compound; space group; case; method; remark; result; experimental value
amorphous germanium-antimony-sulfur (8 at.% Ge, 55 at.% Sb and 37 at.% S); -; -; r2SCAN+rVV10; "a learned potential made the glass; this method failed its lab check; its conductivities tend to be low"; 600 K thermal conductivity by the Allen-Feldman (AF) method 0.162 W/(m K); -
dolomite CaMg(CO3)2; R-3; Mg vacancy; r2SCAN with HSE06 band edges; further charges may be stable; "no. of unpaired electrons for defect charge -1 1; no. of unpaired electrons for defect charge -2 0.00"; -
AgFeS2; #122; -; DFT-r2SCAN; -; "shortest Fe–S bond length 2.24 Å; shortest Ag–S bond length 2.54 Å"; -
Ag3AsSe4; #31; -; r2SCAN+rVV10; -; volume 24.6 Å³ per atom; -
RbMnF4; #14; -; r2SCAN+U; -; "density 3.90 g cm⁻³; signed distance to the hull of all other phases (positive above) -23 meV/atom"; -
ordered CdSiAs0.5P1.5; #5; mobile holes (h⁺); r2SCAN + spin-orbit coupling; -; peak relaxation-time-normalized power factor at 300 K with S at least 100 μV K⁻¹ in absolute value 21 ×10¹⁰ W/(m K² s); -
Sr3Al2O6; R3; -; G0W0 with spin-orbit coupling; -; calculated energy gap 6.11 eV; Sr3Al2O6 (Pa-3): band gap 6.3 eV
Mo(PO4)F; #12; -; r2SCAN+U; -; "vibrational free energy at 50 K 87 meV/atom; vibrational free energy at 100 K 85 meV/atom; vibrational free energy at 200 K 77 meV/atom; vibrational free energy at 298 K 63 meV/atom; vibrational free energy at 600 K -13 meV/atom; vibrational free energy at 1000 K -165 meV/atom"; -
Fr3KTe2O8; #164; -; DFT-r2SCAN; -; formation energy per atom -1.50 eV per atom; -
FeCoAlGe; P4mm; -; DFT-r2SCAN; -; formation energy per atom -0.12 eV per atom; -
Ti3InB; #221; -; HSE12; -; frequency of the lowest Γ-point optical mode (negative values denote imaginary frequencies) 160.6 cm^-1; -
ZnPo; F-43m; -; HSE06+D3; -; "calculated smallest direct band-gap energy Eg,dir 0.62 eV; calculated band gap with SOC 0.00 eV; density 7.50 g cm⁻³; signed distance to the hull of all other phases (positive above) -255 meV/atom"; density 7.2 g/cm³ (sphalerite)
Na21Ba14CaN6; #12; -; DFT-r2SCAN; -; "Ba 5d contribution to N(EF) in states per eV per Ba atom 0.46; Ca 3d contribution to N(EF) in states per eV per Ca atom 0.019; N 2p contribution to N(EF) in states per eV per N atom 0.089"; -
Na3CaMg3AlF14; #166; -; DFT-r2SCAN; -; "electronic contribution to the dielectric constant 1.92; ionic dielectric constant 5.22; optical index n 1.38; birefringence δ 0.006; reflectance in the transparent region below the gap 0.026; αel 14.5 Å³ per formula unit"; -
Cs3Ca2CdCl9; #164; -; r2SCAN+rVV10 shifted to the HSE06 gap; -; "n(0) 1.69; electronic contribution to the dielectric constant 2.87; RI at 589 nm 1.72; long-wavelength Δn 0.000; refractive-index anisotropy at 589 nm 0.000; Abbe number Vd 46"; -
AcAs; #225; -; HSEsol; -; "calculated smallest direct band-gap energy Eg,dir 0.58 eV; density 7.73 g cm⁻³; signed distance to the hull of all other phases (positive above) -396 meV/atom"; -
C9H11Cu2N15; P-1; (001) surface, ending in HN over N; r2SCAN+rVV10; -; Cu magnetic moment (topmost sites, within atomic spheres) 0.51 Bohr magnetons; -
CaFe2O4-type BaDy2O4; -; -; DFT-r2SCAN; -; "mean Bader effective charge QB of Ba 1.51 e; mean Bader effective charge QB of Dy 2.14 e; mean Bader effective charge QB of O -1.45 e"; -
Ba2Ag2HfSe5; #12; -; r2SCAN+rVV10; -; average electron effective mass 0.46 m_0; -
CsTl2NpCl6; #14; -; r2SCAN+U; -; "convex hull distance ΔE_hull 33 meV/atom; density 4.58 g cm⁻³"; -
Cd2Be3Te5; I-4m2; -; revTPSS; doubtful; average electron effective mass 0.23 m_0; -
ilmenite-type CaSnO3; -; lanthanum-for-calcium substitution, in the growth limit that most favours this defect; r2SCAN with HSE06 band edges; -; "formation energy at the VBM for charge state +1 -2.59 eV; formation energy at the VBM for charge state 0 2.16 eV"; -
Sc2IrPt; P4/mmm; -; DFT-r2SCAN; -; "shortest Sc–Ir bond length 2.80 Å; shortest Sc–Pt bond length 2.83 Å"; -
Mg3ScAg4; P4/mmm; -; r2SCAN+D3(BJ)-ATM; -; volume 18.3 Å³ per atom; -
LaMgAg2Au4; #166; -; DFT-r2SCAN; elastically unstable; density 11.9 g cm⁻³; -
LiLu2NbO6; #14; under biaxial strain of -0.8% in the (010) plane; EV93; -; calculated Eg (direct) 3.829 eV; -
Y2MnPt3Ge4; #115; -; DFT-r2SCAN; metallic, and in good metals electrons carry most of the heat; "bulk-to-shear modulus ratio 3.01; longitudinal sound velocity 4.32 km/s; transverse acoustic velocity 2.07 km/s; mean sound velocity vm 2.33 km/s; θ_Debye 263 K; minimum lattice thermal conductivity 0.68 W/(m K)"; -
Ca2YZn3; #123; -; DFT-PBEsol; -; "ρ × λ parallel to the c axis 14.91 10⁻¹⁶ Ω m²; polycrystalline Poisson's ratio ν (Hill average) 0.254; longitudinal wave speed cL in a polycrystal 4.252 km/s; transverse sound velocity vt of the polycrystalline aggregate 2.442 km/s; ΘD (elastic) 284.3 K"; -
Sr12Ti8O27; #2; -; r2SCAN+U; -; "number of electrons in occupied 3d states per Ti atom 2.0; occupied Ti 3d band center relative to the valence band maximum -5.67 eV; number of electrons in occupied 2p states per O atom 5.1; occupied O 2p band center relative to the valence band maximum -4.95 eV"; -
Sr3La; P-6m2; -; DFT-r2SCAN; -; magnetic moment on the lanthanum atom 0.30 Bohr magnetons; -
Sr2Mg4SnGe3; P-4m2; -; DFT-r2SCAN; -; "number of electrons in occupied 4p states per Ge atom 4.2; Ge 4p-band center vs. EF (occupied states) -2.03 eV"; -
Y3NiIn3Ge2; #189; -; DFT-r2SCAN; -; "yttrium electric field gradient (Vzz) -0.89 ×10²¹ V/m²; EFG asymmetry (Y) 0.64; nickel electric field gradient (Vzz) 0.80 ×10²¹ V/m²; EFG asymmetry (Ni) 0.25; Ni quadrupolar coupling constant CQ (absolute value) 3.13 MHz; highest-frequency Ni NQR line 1.58 MHz"; -